crystal  space group  method  result
SbTi₈  I4/mmm  r2SCAN  EFG Vzz (Sb) -5.54 ×10²¹ V/m²; ηQ(Sb) 0.00; abs(CQ) for Sb 72.8 MHz; maximum antimony nuclear quadrupole resonance (NQR) frequency 21.8 MHz
Cu₃Y₂Zn₂  C2/m  r2SCAN  EFG Vzz (Y) -2.47 ×10²¹ V/m²; ηQ(Y) 0.13; EFG Vzz (Zn) 1.95 ×10²¹ V/m²; ηQ(Zn) 0.02; abs(CQ) for Zn 5.74 MHz; maximum zinc nuclear quadrupole resonance (NQR) frequency 1.72 MHz